Ba2Ge2RhRu (P-4m2, tetragonal) was studied in GGA-PBEsol, where its bulk modulus equals 30 GPa. AlCuSe4Si (I-4, tetragonal) was studied in r2SCAN+rVV10, where its bulk modulus equals 49 GPa. OsSe2 (Pa-3) was studied in r²SCAN, where its bulk modulus equals 172 GPa. H6Pb2Zn (P21/c, monoclinic) was studied in optB88-vdW, where its bulk modulus equals 12 GPa. Hf5Fe4Pd (P4/mmm) was studied in r²SCAN, where its bulk modulus equals 153 GPa. Within r2SCAN+U, La2CoCrO6 (P21/c) is found to have a bulk modulus of 180 GPa. CuPt4Sc5 (P4/mmm, tetragonal) was studied in r²SCAN, where its bulk modulus equals 137 GPa. C18H12F4MnN2O6 (P-1, triclinic) was studied in r2SCAN+rVV10, where its bulk modulus equals 26 GPa. Within HSE06+D3, Ag2TeI6 (R-3) is found to have a bulk modulus of 11 GPa. Within r²SCAN, laihunite (Fe3O8Si2) is found to have a bulk modulus of 130 GPa. Ag4GaMg5 (P4/mmm, tetragonal) was studied in r²SCAN, where its bulk modulus equals 67 GPa. Ba4AlSi3 (Pmm2) was studied in r²SCAN, where its bulk modulus equals 31 GPa. NSY2 (R-3m, rhombohedral) was studied in r²SCAN, where its bulk modulus equals 126 GPa. Co2RhSi2Y (Imma, orthorhombic) was studied in r²SCAN, where its bulk modulus equals 187 GPa. As2TeZn (R3m, rhombohedral) was studied in rev-vdW-DF2, where its bulk modulus equals 49 GPa. Within LAK, Bi2MnTe4 (R-3m, rhombohedral) is found to have a bulk modulus of 26 GPa. CaLaZn (I4mm, tetragonal) was studied in SevenNet-l3i5 (machine-learned potential), where its bulk modulus equals 22 GPa. CHfNNb (P4/mmm, tetragonal) was studied in r²SCAN, where its bulk modulus equals 292 GPa. MnO6TeZn (P-31c, trigonal) was studied in r2SCAN+U, where its bulk modulus equals 151 GPa. Experimentally, GaP (F-43m) has a bulk modulus of 88.3 GPa. Within RPA, zinc-blende GaP (F-43m, cubic) (r2SCAN-optimized structure) is found to have a bulk modulus of 92 GPa. Within r2SCAN+rVV10, Ba7LaRh3 (R3m) is found to have a bulk modulus of 14 GPa. Within r²SCAN, Fe2Rh (P-3m1, trigonal) is found to have a bulk modulus of 192 GPa. NbPd8Zr3 (C2/m, monoclinic) was studied in PET-MAD-S 1.6 (machine-learned potential), where its bulk modulus equals 151 GPa. In2Pd8Se (P4/mmm, tetragonal) was studied in r²SCAN, where its bulk modulus equals 152 GPa.